When Ni₁₂AlB₅ [Immm] is calculated with DFT (r2SCAN), the energy above hull is 52 meV/atom, the cohesive energy is 5.31 eV/atom, the states at Fermi level is 0.42 per eV per atom, the unenhanced Sommerfeld coefficient is 17.8 mJ/(mol K²) and the density is 7.92 g/cm³.

When Zr₂Se₃ [Cc] is calculated with DFT (r2SCAN), the energy above hull is 0.0 meV/atom, the cohesive energy is 5.38 eV/atom, the states at Fermi level is 0.50 per eV per atom, the unenhanced Sommerfeld coefficient is 5.90 mJ/(mol K²) and the density is 5.95 g/cm³.

We ran PBEsol+DMFT on LaFeIrAsP [C222] and found that its electronic heat capacity coefficient γ is 6.750 mJ/(mol K²).

We ran DFT (r2SCAN) on Pt6Zn3Ga [P21/m] and found that its energy above hull is 45 meV/atom, its cohesive energy is 4.67 eV/atom, its states at Fermi level is 0.35 per eV per atom, its unenhanced Sommerfeld coefficient is 8.3 mJ/(mol K²), its density is 16.35 g/cm³ and its formation energy with spin-orbit coupling is -0.499 eV/atom.

When Ti₃Rh₂Pd [P4/mmm] is calculated with DFT (r2SCAN), the energy above hull is 24 meV/atom, the cohesive energy is 5.55 eV/atom, the states at Fermi level is 0.80 per eV per atom, the unenhanced Sommerfeld coefficient is 11.34 mJ/(mol K²) and the density is 8.37 g/cm³.

When Ge₄₆As₁₇Te₂₄Se₁₃ glass is calculated with r2SCAN+rVV10 (remark: a learned potential made the glass), the vibrational entropy at 300 K is 4.93 k_B per atom and the zero-point energy is 25.4 meV/atom.

When Y₃AgSiS₇ [P6₃] is calculated with DFT (r2SCAN), the vibrational entropy (50 K) is 31 J/(mol K), the vibrational entropy (100 K) is 108 J/(mol K), the vibrational entropy (200 K) is 247 J/(mol K), the vibrational entropy (298 K) is 349 J/(mol K), the vibrational entropy (600 K) is 546 J/(mol K) and the vibrational entropy (1000 K) is 696 J/(mol K).

We ran DFT (r2SCAN) on LaCu₅Zn₇ [Imm2] and found that its energy above hull is 52 meV/atom, its cohesive energy is 2.77 eV/atom, its states at Fermi level is 0.48 per eV per atom, its unenhanced Sommerfeld coefficient is 14.7 mJ/(mol K²) and its density is 7.98 g/cm³.

We ran DFT (r2SCAN) on CdSnGeAsP [P1] and found that its energy above hull is 99 meV/atom, its cohesive energy is 2.95 eV/atom, its states at Fermi level is 0.04 per eV per atom, its unenhanced Sommerfeld coefficient is 0.40 mJ/(mol K²), its density is 5.63 g/cm³ and its formation energy with spin-orbit coupling is -0.052 eV/atom.

When BaMgZnS3 [Pmn21] is calculated with a learned potential, harmonic, at constant volume, without any electrons' part, on a structure that the potential relaxed and DFT didn't, the harmonic heat capacity at 298 K by a learned potential is 136.8 J/(mol K).

When La₂Ni₂Zn₁₅ [R3̄m] is calculated with DFT (r2SCAN), the energy above hull is 49 meV/atom, the cohesive energy is 2.34 eV/atom, the states at Fermi level is 0.42 per eV per atom, the unenhanced Sommerfeld coefficient is 18.6 mJ/(mol K²) and the density is 7.60 g/cm³.

When YbAl₃CmO₇ [Cmm2] is calculated with DFT (r2SCAN), the energy above hull is 24 meV/atom, the cohesive energy is 6.39 eV/atom, the states at Fermi level is 0.27 per eV per atom, the unenhanced Sommerfeld coefficient is 0.76 ×10⁻⁴ k_B/K per atom, the density is 6.64 g/cm³ and the net moment is 0.00 μB per formula unit.

When AgAu₉In₂ [P4/mmm] is calculated with DFT (r2SCAN), the energy above hull is 16 meV/atom, the cohesive energy is 3.30 eV/atom, the states at Fermi level is 0.28 per eV per atom, the unenhanced Sommerfeld coefficient is 7.9 mJ/(mol K²), the density is 16.16 g/cm³ and the formation energy with spin-orbit coupling is -0.096 eV/atom.

When TiAuGa2 [P4/mmm] is calculated with PBEsol+DMFT, the electronic heat capacity coefficient γ is 5.116 mJ/(mol K²).

We ran DFT (r2SCAN) on NiAs-type AlP [P63/mmc] and found that its isochoric heat capacity (50 K) is 4.8 J/(mol K), its isochoric heat capacity (100 K) is 19.6 J/(mol K), its isochoric heat capacity (200 K) is 37.4 J/(mol K), its isochoric heat capacity (298 K) is 43.6 J/(mol K), its isochoric heat capacity (600 K) is 48.2 J/(mol K) and its isochoric heat capacity (1000 K) is 49.2 J/(mol K). When AlP (zincblende, F-43m) is measured, the heat capacity is 42 J/(mol K) (298.15 K).

When Sc₄Ru₇As₆ [Im3̄m] is calculated with DFT (r2SCAN), the energy above hull is 0.0 meV/atom, the cohesive energy is 5.42 eV/atom, the states at Fermi level is 0.57 per eV per atom, the unenhanced Sommerfeld coefficient is 22.6 mJ/(mol K²) and the density is 8.35 g/cm³.

We ran r2SCAN+rVV10 on C₂₀H₂₀MnN₂O₈ [P1̄] and found that its isochoric heat capacity (50 K) is 102 J/(mol K), its isochoric heat capacity (100 K) is 199 J/(mol K), its isochoric heat capacity (200 K) is 347 J/(mol K), its isochoric heat capacity (298 K) is 484 J/(mol K), its isochoric heat capacity (600 K) is 801 J/(mol K) and its isochoric heat capacity (1000 K) is 1000 J/(mol K).

We ran DFT-PBEsol on PdAlSn [F4̄3m] and found that its mean linear thermal expansion coefficient at 300 K is 11.76 10⁻⁶/K, its mean Grüneisen parameter at 300 K is 1.812, its heat capacity at constant pressure at 300 K is 72.75 J/(mol K) and its entropy at 298.15 K is 103.74 J/(mol K).

When Co6Al5Si [Cmmm] is calculated with DFT (r2SCAN), the vibrational entropy (50 K) is 6 J/(mol K), the vibrational entropy (100 K) is 43 J/(mol K), the vibrational entropy (200 K) is 155 J/(mol K), the vibrational entropy (298 K) is 248 J/(mol K), the vibrational entropy (600 K) is 440 J/(mol K) and the vibrational entropy (1000 K) is 589 J/(mol K).

We ran DFT (r2SCAN) on YSc₂MgAu₄ [R3̄m] and found that its energy above hull is 31 meV/atom, its cohesive energy is 4.26 eV/atom, its states at Fermi level is 0.45 per eV per atom, its unenhanced Sommerfeld coefficient is 8.40 mJ/(mol K²), its density is 10.29 g/cm³ and its formation energy with spin-orbit coupling is -0.844 eV/atom.

We ran PBEsol+DMFT on RbMoTeO₆ [P312] and found that its electronic heat capacity coefficient γ is 8.046 mJ/(mol K²).

We ran DFT (r2SCAN) on MoSnSb [Fddd] and found that its energy above hull is 127 meV/atom, its cohesive energy is 3.70 eV/atom, its states at Fermi level is 0.73 per eV per atom, its unenhanced Sommerfeld coefficient is 5.16 mJ/(mol K²), its density is 8.80 g/cm³ and its formation energy with spin-orbit coupling is 0.118 eV/atom.

We ran PBEsol+DMFT on VWTi2Si4 [Pmm2] and found that its electronic heat capacity coefficient γ is 13.200 mJ/(mol K²).

When Rb₄Cu₃Br₁₀ [I4/mmm] is calculated with r2SCAN+rVV10, the energy above hull is 11 meV/atom, the cohesive energy is 2.96 eV/atom, the states at Fermi level is 0.30 per eV per atom, the unenhanced Sommerfeld coefficient is 11.9 mJ/(mol K²) and the density is 4.59 g/cm³.